Calculated properties

Cd2MgHg2ZnS6 (space group Cm) | DFT (PBEsol) | volume of the unit cell (24 atoms) 565.0 Å³ | volume per atom 23.54 Å³
Hf3SiN (space group Cmcm) | r2SCAN meta-GGA | volume of the unit cell 316.4 Å³ | number of formula units Z 4 | volume per atom 15.82 Å³
γ-copper monochloride | GFN1-xTB (tight binding) | volume of the unit cell 167.1 Å³ | number of formula units Z 4
AgNbO3 (space group Pm-3m) | MACE-MPA-0 (machine-learned potential) | volume of the unit cell 65.53 Å³ | number of formula units Z 1
orthorhombic K2Li3I5 (space group No. 71) | r2SCAN+rVV10 | volume of the unit cell (20 atoms) 693.0 Å³
Rb2Na2ZrS3Se (space group P1) | DFT-LDA | volume of the unit cell 287.9 Å³ | number of atoms in the cell 9
K2HfCl4Br2 (space group I4/m) | r2SCAN meta-GGA | volume of the unit cell (18 atoms) 539.6 Å³
monoclinic Hf4S5Se3 (space group No. 8) | DFT (PBEsol) | volume of the unit cell 551.6 Å³ | number of atoms in the cell 24
monoclinic Na2MgSnTe4 (space group No. 10) | r2SCAN meta-GGA | volume of the unit cell 238.1 Å³ | number of atoms in the cell 8
triclinic CsZnBAs2O8 (space group No. 2) | DFT-LDA | volume of the unit cell 378.9 Å³ | number of formula units Z 2 | volume per atom 14.57 Å³
Ag2GeSiSe4 (space group Fmm2) | rMS-RPBEl | volume of the unit cell 816.0 Å³ | number of atoms in the cell 32
triclinic IrP2O5 (space group No. 2) | r2SCAN meta-GGA | volume of the unit cell (Z = 2) 210.4 Å³ | volume per atom 13.15 Å³
jacobsite (manganous ferrite) | r2SCAN meta-GGA | volume of the unit cell 605.4 Å³ | number of atoms in the cell 56
rhombohedral PdNiO2 (space group No. 166) | PET-OMat-S (machine-learned potential) | volume of the unit cell (hexagonal axes, Z = 3) 135.4 Å³ | volume per atom 11.29 Å³
cubic RhNiP (space group No. 216) | WC | volume of the unit cell 154.0 Å³ | number of formula units Z 4
Hf5TeS3 (space group Cm) | r2SCAN meta-GGA | volume of the unit cell 368.4 Å³ | number of formula units Z 2 | volume per atom 20.47 Å³
tetragonal strontium tungsten oxide | HSE06 hybrid DFT | volume of the unit cell (24 atoms) 357.6 Å³
cubic MgAg2In (space group No. 225) | AM05 | volume of the unit cell (Z = 4) 296.3 Å³
C15H13N3 (space group P-1) | r2SCAN+rVV10 | volume of the unit cell 578.5 Å³ | number of atoms in the cell 62
tetragonal Zr2Ga (space group No. 140) | PET-OMAD-S (machine-learned potential) | volume of the unit cell (Z = 4) 236.5 Å³
orthorhombic HfTiPt2W2 (space group No. 44) | r2SCAN+rVV10 | volume of the unit cell 204.3 Å³ | number of formula units Z 2
cubic MgRuIrSn (space group No. 216) | M06-SX | volume of the unit cell 247.6 Å³ | number of atoms in the cell 16
trigonal AgBiSnSe3 (space group No. 156) | r2SCAN+rVV10 | volume of the unit cell (6 atoms) 152.4 Å³
trigonal dilanthanum triselenide (La2Se3) (space group No. 164) | DFT (PBEsol) | volume of the unit cell 144.1 Å³ | number of atoms in the cell 5